Computed values

## In₃N₂Sb (I-4m2, No. 119)
DFT (LDA) results
volume of the unit cell (Z = 2): 241.9 Å³
volume per atom: 20.16 Å³

## LiBiCuO3 (P-1)
DFT-r2SCAN results
volume of the conventional unit cell: 160.0 Å³
number of atoms in the cell: 12
volume per atom: 13.33 Å³

## KAu₃(CN)₄ (R-3m, No. 166)
DFT-PBEsol results
volume of the unit cell (hexagonal axes, Z = 3): 723.6 Å³

## ScHOSe (P21/m)
DFT-r2SCAN results
volume of the unit cell: 115.1 Å³
number of atoms in the cell: 8

## Pd5SnP (P4/mmm)
LAK results
unit-cell volume (Z = 1): 116.5 Å³

## BiInTa2O8 (P-1)
DFT-r2SCAN results
cell volume: 306.0 Å³
number of atoms in the cell: 24

## Ge3Si3C (Cm)
PET-MAD-S 1.6 (machine-learned potential) results
volume of the unit cell: 503.7 Å³
number of formula units Z: 4

## TiMo (Cmmm)
EAM (force field) results
remark: doubtful: it relaxed to a cell whose proportions differ from the given one's by over 8%
cell volume: 66.07 Å³
number of atoms in the cell: 4
volume per atom: 16.52 Å³

## InGaN2 (P-4m2)
GFN1-xTB (tight binding) results
volume of the unit cell (4 atoms): 59.32 Å³

## NiIr (P4/mmm, No. 123)
DFT-r2SCAN results
volume of the unit cell: 24.92 Å³
number of formula units Z: 1

## CsYbF₃ (Pm-3m, No. 221)
DFT-r2SCAN results
unit cell volume (Z = 1): 86.71 Å³

## Ta₄AlC₃ (P6₃/mmc, No. 194)
DFT-r2SCAN results
volume of the unit cell: 204.2 Å³
number of formula units Z: 2

## Zr₄AgAu (P4/mmm, No. 123)
DFT-r2SCAN results
unit-cell volume (6 atoms): 127.4 Å³

## Y₂ZrPd₃Al₃ (Amm2, No. 38)
DFT-r2SCAN results
volume of the conventional unit cell: 344.5 Å³
number of atoms in the cell: 18

## Y2GeSe (R-3m)
DFT-r2SCAN results
unit cell volume (hexagonal axes): 301.3 Å³
number of formula units Z: 3

## NiFe₃ (Pmmm, No. 47)
EAM (force field) results
remark: doubtful: it relaxed to a cell whose proportions differ from the given one's by over 8%
conventional cell volume: 46.17 Å³
number of atoms in the cell: 4
volume per atom: 11.54 Å³